DFT results

| formula | symmetry | case | method | electronic specific-heat coefficient γ [mJ/(mol K²)] |
|---|---|---|---|---|
| Ti3Mg2 | R-3m | -2.4% biaxial strain parallel to (0001), zero out-of-plane strain | PBEsol+DMFT | 34.410 |
| FeIr6Cu | P4/mmm | - | PBEsol+DMFT | 26.504 |
| Ni2Cu | I41/amd | - | PBEsol+DMFT | 28.332 |
| MoPt2-type VNi2 | - | - | PBEsol+DMFT | 8.586 |
| HfRh4Zn2Al | P4/mmm | - | PBEsol+DMFT | 4.152 |
| MgZrNi2 | Fm-3m | - | PBEsol+DMFT | 7.884 |
| TiAg6Al5 | Cmmm | (001) biaxial strain, ε = +0.5% | PBEsol+DMFT | 15.14 |
| Ta3Ti3Ge2Si | P-62m | - | PBEsol+DMFT | 12.996 |
| Nb2Au4Cd3 | P-3m1 | - | PBEsol+DMFT | 16.848 |
| Ni3SnN | Pm-3m | - | PBEsol+DMFT | 11.960 |
| PtPd6Ag2 | C2/m | - | PBEsol+DMFT | 24.651 |
| W2V2STe7 | P3m1 | (0001) biaxial strain, ε = -2% | PBEsol+DMFT | 40.57 |
| ordered Ti0.75Zr0.25 | Cmmm | - | PBEsol+DMFT | 5.112 |
| Mg2RhAu | Fm-3m | (110) surface, 4.5 Å film | PBEsol+DMFT | 3.484 |
| PtCo4 | I4/m | - | PBEsol+DMFT | 66.50 |
| CoNi4Cu (101) | P4/mmm | 4.8 Å thick | PBEsol+DMFT | 167.82 |